Q: What does r²SCAN+U give for RbNaPuF$_{6}$ (rubidium sodium plutonium fluoride) (P$\bar{3}$1c, no. 163)?
A: The absolute local spin moment on Pu including SOC is 3.36 μB and the total spin moment M$_{spin}$ with spin–orbit coupling (SOC) is 3.86 μB per formula unit.